Calculated properties

[r²SCAN] CuAu8 in #139: volume of the unit cell (18 atoms) = 304.9 Å³
[GGA-PBEsol] NaC9H7O7 in P-1: unit cell volume (Z = 2) = 487.0 Å³
[optPBE-vdW] In4BiNi in #123: unit cell volume (6 atoms) = 160.9 Å³
[EAM (force field)] FeCu5Pt2 in I4/mmm (remark: not the ground state): unit cell volume = 189.6 Å³, number of atoms in the cell = 16
[GGA-PBEsol] rutile-type SiO2: cell volume = 47.13 Å³, number of atoms in the cell = 6, volume per atom = 7.854 Å³
[r²SCAN] MoTiSi4 in #66: volume of the unit cell = 326.2 Å³, number of formula units Z = 4
[r²SCAN] SnGaLaCa in #38: cell volume = 235.5 Å³, number of formula units Z = 2
[r2SCAN+rVV10] TiUO5 in #15: cell volume V (28 atoms) = 360.6 Å³